Calculated properties

Sr2Ag4Zn5 (space group Fmmm) by r2SCAN (remark: metallic, and in good metals electrons carry most of the heat) => Pugh's ductility index (B/G) 2.73, longitudinal acoustic velocity 3.65 km s⁻¹, shear wave velocity 1.81 km s⁻¹, mean acoustic wave velocity 2.03 km s⁻¹, Debye characteristic temperature 220 K, minimum lattice thermal conductivity 0.53 W/mK
YbCu4Al8 (space group I4/mmm) by r2SCAN (remark: metallic, and in good metals electrons carry most of the heat) => Pugh's ductility index (B/G) 1.47, longitudinal acoustic velocity 6.19 km s⁻¹, shear wave velocity 3.70 km s⁻¹, mean acoustic wave velocity 4.09 km s⁻¹, Debye characteristic temperature 495 K, minimum lattice thermal conductivity 1.2 W/mK
ScMg3Pd12 (space group P4/mmm) by r2SCAN (remark: metallic, and in good metals electrons carry most of the heat) => Pugh's ductility index (B/G) 3.28, longitudinal acoustic velocity 4.67 km s⁻¹, shear wave velocity 2.18 km s⁻¹, mean acoustic wave velocity 2.45 km s⁻¹, Debye characteristic temperature 294 K, minimum lattice thermal conductivity 0.81 W/mK
V2CoPd (space group P4/mmm) by r2SCAN (remark: metallic, and in good metals electrons carry most of the heat) => Pugh's ductility index (B/G) 2.11, longitudinal acoustic velocity 5.73 km s⁻¹, shear wave velocity 3.09 km s⁻¹, mean acoustic wave velocity 3.45 km s⁻¹, Debye characteristic temperature 437 K, minimum lattice thermal conductivity 1.2 W/mK
Bi2FeInO6 (space group R3) by r²SCAN+U => Pugh's ductility index (B/G) 2.79, longitudinal acoustic velocity 4.19 km s⁻¹, shear wave velocity 2.07 km s⁻¹, mean acoustic wave velocity 2.32 km s⁻¹, Debye characteristic temperature 290 K, minimum lattice thermal conductivity 0.82 W/mK
Ba3IrAu (space group P2_1/m) by r2SCAN (remark: metallic, and in good metals electrons carry most of the heat) => Pugh's ductility index (B/G) 2.68, longitudinal acoustic velocity 2.19 km s⁻¹, shear wave velocity 1.09 km s⁻¹, mean acoustic wave velocity 1.22 km s⁻¹, Debye characteristic temperature 110 K, minimum lattice thermal conductivity 0.22 W/mK
SnS (space group P212121) by r²SCAN+rVV10 => Pugh's ductility index (B/G) 1.91, longitudinal acoustic velocity 2.83 km s⁻¹, shear wave velocity 1.57 km s⁻¹, mean acoustic wave velocity 1.75 km s⁻¹, Debye characteristic temperature 177 K, minimum lattice thermal conductivity 0.38 W/mK [measured: SnS (Pnma): longitudinal speed of sound 3715 m/s (ultrasonic pulse echo), transverse speed of sound 1701 m/s (ultrasonic pulse echo); SnS (phase not stated): Debye temperature 270 K (80 K)]
MnTi5N6 (space group C2/m) by r2SCAN (remark: metallic, and in good metals electrons carry most of the heat) => Pugh's ductility index (B/G) 1.50, longitudinal acoustic velocity 9.68 km s⁻¹, shear wave velocity 5.75 km s⁻¹, mean acoustic wave velocity 6.37 km s⁻¹, Debye characteristic temperature 893 K, minimum lattice thermal conductivity 2.6 W/mK
AgZnInF6 (space group P-31c) by r2SCAN => Pugh's ductility index (B/G) 3.48, longitudinal acoustic velocity 3.72 km s⁻¹, shear wave velocity 1.70 km s⁻¹, mean acoustic wave velocity 1.91 km s⁻¹, Debye characteristic temperature 233 K, minimum lattice thermal conductivity 0.66 W/mK
Sr2Au4Zn3Ge (space group P-4m2) by r2SCAN (remark: metallic, and in good metals electrons carry most of the heat) => Pugh's ductility index (B/G) 4.20, longitudinal acoustic velocity 3.25 km s⁻¹, shear wave velocity 1.38 km s⁻¹, mean acoustic wave velocity 1.56 km s⁻¹, Debye characteristic temperature 168 K, minimum lattice thermal conductivity 0.44 W/mK
AgCuO2 (space group C2/m) by r2SCAN => Pugh's ductility index (B/G) 3.59, longitudinal acoustic velocity 3.55 km s⁻¹, shear wave velocity 1.60 km s⁻¹, mean acoustic wave velocity 1.81 km s⁻¹, Debye characteristic temperature 235 K, minimum lattice thermal conductivity 0.72 W/mK
Nb2PtZn (space group Pmmm) by r2SCAN (remark: metallic, and in good metals electrons carry most of the heat) => Pugh's ductility index (B/G) 2.50, longitudinal acoustic velocity 5.10 km s⁻¹, shear wave velocity 2.61 km s⁻¹, mean acoustic wave velocity 2.92 km s⁻¹, Debye characteristic temperature 345 K, minimum lattice thermal conductivity 0.90 W/mK
Ba2LaGeSe5 (space group Cmc2_1) by r²SCAN+rVV10 (remark: metallic, and in good metals electrons carry most of the heat) => Pugh's ductility index (B/G) 1.90, longitudinal acoustic velocity 3.48 km s⁻¹, shear wave velocity 1.93 km s⁻¹, mean acoustic wave velocity 2.15 km s⁻¹, Debye characteristic temperature 205 K, minimum lattice thermal conductivity 0.42 W/mK
Sn3S4 (space group R-3m) by r²SCAN+rVV10 (remark: metallic, and in good metals electrons carry most of the heat) => Pugh's ductility index (B/G) 2.33, longitudinal acoustic velocity 3.66 km s⁻¹, shear wave velocity 1.91 km s⁻¹, mean acoustic wave velocity 2.14 km s⁻¹, Debye characteristic temperature 222 K, minimum lattice thermal conductivity 0.51 W/mK
Nb5VRh2 (space group P-4m2) by r2SCAN (remark: metallic, and in good metals electrons carry most of the heat) => Pugh's ductility index (B/G) 2.26, longitudinal acoustic velocity 6.06 km s⁻¹, shear wave velocity 3.19 km s⁻¹, mean acoustic wave velocity 3.57 km s⁻¹, Debye characteristic temperature 418 K, minimum lattice thermal conductivity 1.1 W/mK
La2NiPdC (space group P4/mmm) by r2SCAN (remark: metallic, and in good metals electrons carry most of the heat) => Pugh's ductility index (B/G) 2.63, longitudinal acoustic velocity 4.47 km s⁻¹, shear wave velocity 2.24 km s⁻¹, mean acoustic wave velocity 2.52 km s⁻¹, Debye characteristic temperature 274 K, minimum lattice thermal conductivity 0.66 W/mK
Nb4FeP (space group P4/mcc) by r2SCAN (remark: metallic, and in good metals electrons carry most of the heat) => Pugh's ductility index (B/G) 2.08, longitudinal acoustic velocity 6.29 km s⁻¹, shear wave velocity 3.40 km s⁻¹, mean acoustic wave velocity 3.80 km s⁻¹, Debye characteristic temperature 451 K, minimum lattice thermal conductivity 1.2 W/mK
Mg2BiS (space group R-3m) by r2SCAN (remark: metallic, and in good metals electrons carry most of the heat) => Pugh's ductility index (B/G) 3.12, longitudinal acoustic velocity 3.92 km s⁻¹, shear wave velocity 1.86 km s⁻¹, mean acoustic wave velocity 2.09 km s⁻¹, Debye characteristic temperature 221 K, minimum lattice thermal conductivity 0.54 W/mK
CaGaP (space group Pnma) by r2SCAN (remark: metallic, and in good metals electrons carry most of the heat) => Pugh's ductility index (B/G) 1.57, longitudinal acoustic velocity 5.49 km s⁻¹, shear wave velocity 3.22 km s⁻¹, mean acoustic wave velocity 3.57 km s⁻¹, Debye characteristic temperature 381 K, minimum lattice thermal conductivity 0.85 W/mK
BaLaI4 (space group C2/c) by r²SCAN+rVV10 (remark: metallic, and in good metals electrons carry most of the heat) => Pugh's ductility index (B/G) 2.03, longitudinal acoustic velocity 2.77 km s⁻¹, shear wave velocity 1.51 km s⁻¹, mean acoustic wave velocity 1.68 km s⁻¹, Debye characteristic temperature 145 K, minimum lattice thermal conductivity 0.27 W/mK
Hf3Ni2CuZn3 (space group P-62m) by r2SCAN (remark: metallic, and in good metals electrons carry most of the heat) => Pugh's ductility index (B/G) 2.29, longitudinal acoustic velocity 4.60 km s⁻¹, shear wave velocity 2.42 km s⁻¹, mean acoustic wave velocity 2.70 km s⁻¹, Debye characteristic temperature 325 K, minimum lattice thermal conductivity 0.86 W/mK
MgRh2Ga2 (space group P4/mbm) by r2SCAN (remark: metallic, and in good metals electrons carry most of the heat) => Pugh's ductility index (B/G) 4.00, longitudinal acoustic velocity 5.04 km s⁻¹, shear wave velocity 2.18 km s⁻¹, mean acoustic wave velocity 2.47 km s⁻¹, Debye characteristic temperature 299 K, minimum lattice thermal conductivity 0.87 W/mK
FeCo2PdN (space group P4/mmm) by r2SCAN (remark: metallic, and in good metals electrons carry most of the heat) => Pugh's ductility index (B/G) 2.16, longitudinal acoustic velocity 6.22 km s⁻¹, shear wave velocity 3.33 km s⁻¹, mean acoustic wave velocity 3.72 km s⁻¹, Debye characteristic temperature 497 K, minimum lattice thermal conductivity 1.4 W/mK
FeNb4Te4 (space group Pbam) by r²SCAN+rVV10 (remark: metallic, and in good metals electrons carry most of the heat) => Pugh's ductility index (B/G) 1.53, longitudinal acoustic velocity 2.88 km s⁻¹, shear wave velocity 1.70 km s⁻¹, mean acoustic wave velocity 1.88 km s⁻¹, Debye characteristic temperature 189 K, minimum lattice thermal conductivity 0.40 W/mK